Calculated properties

orthorhombic InRh$_{6}$Sc$_{5}$ [Immm] by r²SCAN => volume per atom 16.4 Å^3/atom
monoclinic Cu$_{2}$LuLaO$_{5}$ [Cm], ε_[010] = +1.2%, uniaxial by r²SCAN => longest Lu bond length in the first coordination shell 2.660 Å, mean lateral strain ε$_{lat}$ -0.345 %